Calculated properties

- orthorhombic TiO2 (titania) (#62): PET-OMat-S+D3(BJ) (machine-learned potential) cell volume V 117.7 Å³, number of atoms in the cell 12, volume per atom 9.812 Å³